Calculated properties

At the r2SCAN+rVV10 shifted to the HSE06 gap level, BaSrCa2Sb2O in I4mm shows a calculated blueshift of the absorption onset from the bandgap of 0.02 eV, an energy at which direct absorption first reaches 10 per micrometre of 2.60 eV, a direct absorption coefficient at 589 nm of 6.6 per μm and a maximum theoretical PV efficiency for a 0.5-micrometer-thick absorber (direct absorption only) of 32.1 %.

At the r2SCAN+U shifted to the HSE06 gap level, α-CrO4Sr2 shows a calculated blueshift of the absorption onset from the bandgap of 0.31 eV, an energy at which direct absorption first reaches 10 per micrometre of 3.23 eV, a direct absorption coefficient at 589 nm of 0.00 per μm and a maximum theoretical PV efficiency for a 0.5-micrometer-thick absorber (direct absorption only) of 6.6 %.

According to r2SCAN+rVV10 shifted to the HSE06 gap, BaIrCl6 in C2/c has a calculated blueshift of the absorption onset from the bandgap of 0.00 eV, an energy at which direct absorption first reaches 10 per micrometre of 1.27 eV and a maximum theoretical PV efficiency for a 0.5-micrometer-thick absorber (direct absorption only) of 30.4 %.

According to r2SCAN+U shifted to the HSE06 gap, Sr10Mg2Fe3Mo5O30 in P-1 has a calculated blueshift of the absorption onset from the bandgap of 0.26 eV, an energy at which direct absorption first reaches 10 per micrometre of 1.74 eV, a direct absorption coefficient at 589 nm of 1.5 per μm and a maximum theoretical PV efficiency for a 0.5-micrometer-thick absorber (direct absorption only) of 17.8 %.

At the r2SCAN shifted to the HSE06 gap+SOC level, N3Na2U in C2/m shows a calculated blueshift of the absorption onset from the bandgap of 0.02 eV and a maximum theoretical PV efficiency for a 0.5-micrometer-thick absorber (direct absorption only) of 26.7 %.

According to r2SCAN+rVV10 shifted to the HSE06 gap, AmCl6Cs2 in I4/mmm has a calculated blueshift of the absorption onset from the bandgap of 0.20 eV, an energy at which direct absorption first reaches 10 per micrometre of 1.92 eV, a direct absorption coefficient at 589 nm of 9.7 per μm and a maximum theoretical PV efficiency for a 0.5-micrometer-thick absorber (direct absorption only) of 19.0 %.

According to r2SCAN shifted to the HSE06 gap, K3NaSi4 in P21/c has a calculated blueshift of the absorption onset from the bandgap of 0.27 eV, an energy at which direct absorption first reaches 10 per micrometre of 2.25 eV, a direct absorption coefficient at 589 nm of 5.5 per μm and a maximum theoretical PV efficiency for a 0.5-micrometer-thick absorber (direct absorption only) of 19.6 %.

At the r2SCAN shifted to the HSE06 gap level, RaSi7P10 in P1 shows a calculated blueshift of the absorption onset from the bandgap of 0.29 eV, an energy at which direct absorption first reaches 10 per micrometre of 2.61 eV, a direct absorption coefficient at 589 nm of 3.9 per μm and a maximum theoretical PV efficiency for a 0.5-micrometer-thick absorber (direct absorption only) of 22.9 %.

At the r2SCAN shifted to the HSE06 gap level, NaO8P2Ru in R-3 shows a calculated blueshift of the absorption onset from the bandgap of 0.07 eV, an energy at which direct absorption first reaches 10 per micrometre of 2.43 eV, a direct absorption coefficient at 589 nm of 0.55 per μm and a maximum theoretical PV efficiency for a 0.5-micrometer-thick absorber (direct absorption only) of 19.4 %.

According to r2SCAN+rVV10 shifted to the HSE06 gap, I9Nb6S in P-1 has a calculated blueshift of the absorption onset from the bandgap of 0.03 eV, an energy at which direct absorption first reaches 10 per micrometre of 1.35 eV, a direct absorption coefficient at 589 nm of 11 per μm and a maximum theoretical PV efficiency for a 0.5-micrometer-thick absorber (direct absorption only) of 31.1 %.

According to r2SCAN+rVV10 shifted to the HSE06 gap, Rb2CdU3S8 in R3m has a calculated blueshift of the absorption onset from the bandgap of 0.07 eV, an energy at which direct absorption first reaches 10 per micrometre of 2.33 eV, a direct absorption coefficient at 589 nm of 0.00 per μm and a maximum theoretical PV efficiency for a 0.5-micrometer-thick absorber (direct absorption only) of 17.7 %.

According to r2SCAN shifted to the HSE06 gap, ordered In0.25Ga0.75N in Cm has a calculated blueshift of the absorption onset from the bandgap of 0.09 eV, an energy at which direct absorption first reaches 10 per micrometre of 3.39 eV, a direct absorption coefficient at 589 nm of 0.00 per μm and a maximum theoretical PV efficiency for a 0.5-micrometer-thick absorber (direct absorption only) of 16.8 %.

At the r2SCAN+rVV10 shifted to the HSE06 gap level, PbSeBr6 in R-3 shows a calculated blueshift of the absorption onset from the bandgap of 0.22 eV, an energy at which direct absorption first reaches 10 per micrometre of 2.36 eV, a direct absorption coefficient at 589 nm of 3.7 per μm and a maximum theoretical PV efficiency for a 0.5-micrometer-thick absorber (direct absorption only) of 20.5 %.

According to r2SCAN+rVV10 shifted to the HSE06 gap, C20H32Cl2CuN4O12 in P-1 has a calculated blueshift of the absorption onset from the bandgap of 0.37 eV, an energy at which direct absorption first reaches 10 per micrometre of 3.18 eV, a direct absorption coefficient at 589 nm of 0.00 per μm and a maximum theoretical PV efficiency for a 0.5-micrometer-thick absorber (direct absorption only) of 4.3 %.

According to r2SCAN+rVV10 shifted to the HSE06 gap, Ba3OP2 in Pbam has a calculated blueshift of the absorption onset from the bandgap of 0.57 eV, an energy at which direct absorption first reaches 10 per micrometre of 1.94 eV, a direct absorption coefficient at 589 nm of 12 per μm and a maximum theoretical PV efficiency for a 0.5-micrometer-thick absorber (direct absorption only) of 23.8 %.

At the r2SCAN+rVV10 shifted to the HSE06 gap level, BaIn2La2Se7 in Pbam shows a calculated blueshift of the absorption onset from the bandgap of 0.36 eV, an energy at which direct absorption first reaches 10 per micrometre of 2.88 eV, a direct absorption coefficient at 589 nm of 2.7 per μm and a maximum theoretical PV efficiency for a 0.5-micrometer-thick absorber (direct absorption only) of 22.7 %.